Calculated properties

At the SCAN level, rock-salt CsCl (Fm-3m) shows a unit cell volume (8 atoms) of 336.4 Å³. According to DFT (r2SCAN), Er2O6Sr3 (R-3c, no. 167) has a unit cell volume (hexagonal axes) of 1030 Å³ and a number of atoms in the cell of 66. At the GFN1-xTB (tight binding) level, HfTi3N4 (I4/mmm) shows a volume of the conventional unit cell (16 atoms) of 150.1 Å³ and a volume per atom of 9.381 Å³. At the DFT (r2SCAN) level, CuO (P63mc, no. 186) shows a unit cell volume (Z = 4) of 89.29 Å³. At the DFT (r2SCAN) level, BrCl3CsCu2Tl (P1, no. 1) shows a unit cell volume (Z = 1) of 255.9 Å³. At the MACE-MPA-0 (machine-learned potential) level, CuO2Zn (P3m1, no. 156) shows a unit cell volume (12 atoms) of 144.4 Å³. According to DFT-PBEsol, Al5Co (P4/mmm, no. 123) has a conventional cell volume (6 atoms) of 87.44 Å³. At the r²SCAN+rVV10 level, AgBa4Ga (P4/mmm, no. 123) shows a unit cell volume (Z = 1) of 257.2 Å³ and a volume per atom of 42.86 Å³. According to DFT (LDA), wurtzite AlSb (P63mc, no. 186) has a conventional cell volume of 113.5 Å³, a number of atoms in the cell of 4 and a volume per atom of 28.38 Å³. According to DFT (r2SCAN), Cs2NaYCl6 (Fm-3m) has a cell volume of 1237 Å³ and a number of formula units Z of 4. According to MACE-MPA-0+D3(BJ) (machine-learned potential), AlGaP2 (Cm, no. 8) has a cell volume V of 487.6 Å³ and a number of formula units Z of 6. According to PET-OMat-S (machine-learned potential), Heusler AlCu2Ti has a unit-cell volume (Z = 4) of 218.0 Å³.